Computed values

Calculations on AlIn2VO6 [R3] with PBEsol yield a unit cell volume (hexagonal axes, Z = 3) of 318.9 Å³. With PBE, we obtain for YMg2B6 [Cmmm] a unit cell volume (Z = 2) of 189.3 Å³ and a volume per atom of 10.52 Å³. With r²SCAN, we obtain for CoCs2I4 [Pnma] a unit cell volume of 1321 Å³ and a number of formula units Z of 4. With r²SCAN, we obtain for Pb2Ag5O6 [P-31m] a unit cell volume (13 atoms) of 194.7 Å³ and a volume per atom of 14.98 Å³. With r²SCAN, we obtain for Rh3MnLa2Ge4 [P-4m2] a unit cell volume (10 atoms) of 189.5 Å³. With r²SCAN, we obtain for Au4Ba3Li2 [I4/mmm] a unit cell volume of 488.9 Å³, a number of atoms in the cell of 18 and a volume per atom of 27.16 Å³. Calculations on Ni2Cu [P-3m1] with HSE06 (remark: doubtful) yield a unit cell volume (Z = 1) of 34.06 Å³. Calculations on Hg6S2Se3Te [P3m1] with MACE-MPA-0 (machine-learned potential) yield a unit cell volume of 369.4 Å³, a number of atoms in the cell of 12 and a volume per atom of 30.78 Å³. Calculations on K4HgO3 [C2/m] with r²SCAN yield a unit cell volume of 353.8 Å³ and a number of formula units Z of 2. Calculations on CaRh2C2 [Fddd] with MACE-MPA-0 (machine-learned potential) yield a unit cell volume of 549.1 Å³ and a number of atoms in the cell of 40. With MACE-MPA-0 (machine-learned potential), we obtain for ZnCuKO2 [C2/m] a unit cell volume of 328.0 Å³ and a number of atoms in the cell of 20. Calculations on Cr5Eu2O10 [P-1] with r2SCAN+U yield a unit cell volume (Z = 1) of 210.5 Å³. Calculations on zinc-blende TaN with PET-MAD-S 1.6 (machine-learned potential) yield a unit cell volume (Z = 4) of 105.8 Å³ and a volume per atom of 13.22 Å³. Calculations on Zn2CdMgTe4 [R3m] with r²SCAN yield a unit cell volume (hexagonal axes) of 755.8 Å³ and a number of formula units Z of 3. With r2SCAN+D3(BJ)-ATM, we obtain for V2O5 [P-1] a unit cell volume (14 atoms) of 179.4 Å³. Calculations on PdPtFe2 [P4/mmm] with PBE yield a unit cell volume (Z = 1) of 55.67 Å³. With r2SCAN+D3(BJ), we obtain for ZnGa2SnO6 [P-3m1] a unit cell volume of 115.7 Å³ and a number of atoms in the cell of 10. With r2SCAN-L, we obtain for AlCuNiZr [F-43m] a unit cell volume of 233.0 Å³ and a number of formula units Z of 4. Calculations on TiSrO3 [Amm2] with PBE yield a unit cell volume (Z = 2) of 123.2 Å³ and a volume per atom of 12.32 Å³. Calculations on Ir2RhNiAl4 [P4mm] with SevenNet-0 (machine-learned potential) yield a unit cell volume of 105.8 Å³ and a number of formula units Z of 1. With r²SCAN, we obtain for rhombohedral B4C a unit cell volume (hexagonal axes) of 331.6 Å³ and a number of formula units Z of 9. Calculations on CuGeAsTe [Pmn21] with r²SCAN yield a unit cell volume of 194.6 Å³ and a number of formula units Z of 2. With PBEsol, we obtain for TlRb3CsBr5 [P1] a unit cell volume (10 atoms) of 403.6 Å³. Calculations on Al3Ga2As5 [I-4m2] with PBEsol+D3(BJ) yield a unit cell volume of 453.3 Å³ and a number of formula units Z of 2.